Pb2MnCa (I-4m2) was studied in LDA, where its net magnetic moment equals 0.00 μB per formula unit. Within r²SCAN, Li3Sb(OH)6Cl2 (R-3m) is found to have a net magnetic moment of 0.00 μB per formula unit. Within r²SCAN+rVV10, HfPt2S4 (I41/a) is found to have a net moment per formula unit of 0.00 μB. Within PBE, TaGaSr2N4 (I-4) is found to have a total magnetic moment of 0.00 μB per formula unit. CuYF6 (R-3m) was studied in HSE06 (remark: another spin order may be lower), where its net moment equals 2.0 μB/formula unit. Within r²SCAN, NiH (Fm-3m) is found to have a magnetic moment per formula unit of 0.00 μB. Within PBE, MoCrRb2F6 (Fm-3m) is found to have a magnetic moment per formula unit of 8.0 μB. Within HSE06+D3, Re7IrTe8Se8Cl32 (P1) (remark: the magnetic order is undecided) is found to have a magnetic moment of 2.00 μB/formula unit. Ni2Sb2Te5 (P3m1) was studied in r²SCAN+rVV10, where its total magnetic moment per formula unit equals 0.00 μB. Within r²SCANh, TeO3 (R-3c) is found to have a total spin moment of 0.00 μB per formula unit. Pt13Gd6Ge4 (Im-3m) was studied in PBE+U (remark: another spin order may be lower), where its total magnetic moment equals 42.60 μB/formula unit. CuBa2F6 (Cmce) was studied in r²SCAN+U+rVV10 (remark: the magnetic order is undecided), where its net magnetic moment equals 1.00 μB/formula unit. Within r²SCAN, LiMgAl2 (F-43m) is found to have a magnetic moment of 0.00 μB per formula unit. IrRuMnSi (F-43m) was studied in r²SCAN, where its magnetic moment equals 0.00 μB per formula unit. MgLaSi2 (Cmmm) was studied in r²SCAN, where its total spin moment equals 0.00 μB/formula unit. Within mBEEF, GdMnTiSn2 (I-4m2) (remark: not the ground state; doubtful) is found to have a magnetic moment per formula unit of 8.66 μB.